B5 C5 Na4 (space group Cm, no. 8) | r2SCAN | cell volume V (Z = 2): 284.5 Å³
VB3 (vanadium boride) (space group R-3m, no. 166) | LDA | cell volume V (hexagonal axes): 193.5 Å³ | number of formula units Z: 6 | volume per atom: 8.064 Å³
Nb2S5 (niobium sulfide) (space group I4/mmm, no. 139) | PBE | conventional cell volume: 481.9 Å³ | number of formula units Z: 2
vacancy-ordered double perovskite cesium hexaiodozirconate | PBE | unit-cell volume (36 atoms): 1737 Å³
W6PtAl intermetallic (space group Pm-3, no. 200) | PBEsol | unit cell volume: 122.8 Å³ | number of formula units Z: 1
Ba3CaFe2O9 (space group P-3m1) | HSE06 | volume of the conventional unit cell: 196.3 Å³ | number of formula units Z: 1
calcium subnitride (Ca2N) (space group R-3m, no. 166) | PET-OMat-S (machine-learned potential) | cell volume V (hexagonal axes): 213.8 Å³ | number of atoms in the cell: 9
N2 Te1 Zr2 (space group P63/mmc, no. 194) | PET-OMAD-S (machine-learned potential) | unit cell volume: 163.3 Å³ | number of atoms in the cell: 10
chalcostibite copper antimony disulphide (space group Pnma, no. 62) | r2SCAN+D4 | unit cell volume: 329.0 Å³ | number of formula units Z: 4
Ag8In7CmTe12Se4 (space group P1) | r2SCAN+rVV10 | volume of the unit cell (32 atoms): 1034 Å³
Ir5Co intermetallic (space group P4/mmm, no. 123) | r2SCAN | unit-cell volume (6 atoms): 82.13 Å³ | volume per atom: 13.69 Å³
cadmium germanium nitride (CdGeN2) (space group I-42d, no. 122) | HSE06 | cell volume V: 207.9 Å³ | number of formula units Z: 4
AgCuHgSiS4 (space group I-4) | r2SCAN | volume of the conventional unit cell (Z = 2): 331.1 Å³
diindium trisulfide (In2S3) (space group Cc, no. 9) | PET-OMAD-S (machine-learned potential) | unit-cell volume (20 atoms): 509.5 Å³
Ge1 Se4 Sn1 (space group C2, no. 5) | r2SCAN | unit-cell volume: 364.6 Å³ | number of formula units Z: 2
luzonite Cu3AsS4 | r2SCAN | cell volume V (16 atoms): 289.9 Å³
HfFe5 intermetallic (space group P63mc, no. 186) | r2SCAN | unit-cell volume: 160.7 Å³ | number of formula units Z: 2 | volume per atom: 13.39 Å³
Mg3PdSn (space group Pmma) | r2SCAN | unit-cell volume (Z = 2): 206.2 Å³ | volume per atom: 20.62 Å³
MgSnP2O8 (space group C2/m) | r2SCAN | unit cell volume: 272.0 Å³ | number of atoms in the cell: 24
La2ScLuO6 (lanthanum scandium lutetium oxide) (space group Pm, no. 6) | PBE | volume of the conventional unit cell: 146.9 Å³ | number of formula units Z: 1 | volume per atom: 14.69 Å³
Al3 As2 Sb1 (space group Imm2, no. 44) | PET-OMat-S (machine-learned potential) | unit cell volume: 307.4 Å³ | number of formula units Z: 2
As1 B3 In1 Sb3 (space group P3m1, no. 156) | r2SCAN | conventional cell volume (Z = 1): 167.8 Å³
thortveitite-type manganese(II) pyrovanadate | r2SCAN | cell volume V (Z = 2): 273.1 Å³
Cs2NaLiSe2 (space group P-4m2) | PET-MAD-S 1.6 (machine-learned potential) | cell volume: 188.0 Å³ | number of atoms in the cell: 6 | volume per atom: 31.34 Å³